[r²SCAN+rVV10 shifted to the HSE06 gap] C7H8O2 (P21/c): lowest photon energy with direct absorption coefficient α_dir ≥ 1 μm⁻¹ = 6.31 eV, theoretical absorption threshold measured from the band-gap energy = 0.13 eV, lowest photon energy with direct absorption coefficient α_dir ≥ 10 μm⁻¹ = 6.93 eV, optical absorption coefficient for vertical transitions at a wavelength of 589 nm = 0.00 per μm, theoretical maximum power conversion efficiency of a 0.5 μm thick solar cell from direct absorption = 0.0 %
[r²SCAN+D4] La3Au3Sb4 (I-43d): average volume per atom = 26.3 Å³/atom
[r2SCAN] Hf2NiPd3 (P4mm): minimum hafnium–nickel bond distance d_min = 2.71 Å, minimum nickel–palladium bond distance d_min = 2.72 Å, minimum hafnium–palladium bond distance d_min = 2.73 Å
[r2SCAN] Sc4Co3Al16 (P4/mmm): modulus of rigidity = 79 GPa, Young's modulus (Y) = 191 GPa
[r2SCAN] Rb3Cu2MgCl9 (P-3m1): theoretical direct band gap = 0.21 eV
[PET-OMat-S (machine-learned potential)] CrMoB2 (Amm2): mixing energy relative to CrB and MoB in the Cmcm structure = 31.55 meV per atom
[r²SCAN+DMFT at 600 K with a fixed double counting, paramagnetic] Pd2VSe6 (P-3m1), double counting: fixed, bands: r2scan, kelvin: 600: energy gap from paramagnetic DMFT = 0.0 eV, maximum persistent local moment μ_loc (one Cartesian component, paramagnetic DMFT) = 1.02 μB, largest instantaneous local magnetic moment along one axis from DMFT = 1.96 μB
[r²SCAN+rVV10] Sr3Au9Ag2 (C2/m), Ni-for-Au substitution (Ni_Au) (8-fold site), sublattice concentration 1/18 (remark: doubtful: it includes the strain energy of another functional's geometry): substitution energy = 0.81 eV
[HSE06] CaHfN2O8 (P-3), on the lattice of SrHfN2O8 (remark: doubtful): hole effective mass (harmonic mean over directions) = 1.700 m_e
[r²SCAN shifted to the HSE06 gap] La2ThPN5 (I4/mcm): ordinary-ray index of refraction at a wavelength of 589 nm = 2.87, refractive index n in the crystallographic c direction at λ = 589 nm = 2.86
[PBEsol+SOC] Ba2CoSn (R3m): average DOS within approximately ±0.2 eV of the Fermi level = 1.282 states/eV per atom, maximum site-projected spin moment = 1.145 μB, maximum absolute local orbital moment = 0.135 μB
[r²SCAN shifted to the HSE06 gap] BaSrCu2Se2F2 (P4mm): theoretical absorption threshold measured from the band-gap energy = 0.05 eV, lowest photon energy with direct absorption coefficient α_dir ≥ 10 μm⁻¹ = 3.49 eV, optical absorption coefficient for vertical transitions at a wavelength of 589 nm = 0.00 per μm, theoretical maximum power conversion efficiency of a 0.5 μm thick solar cell from direct absorption = 10.7 %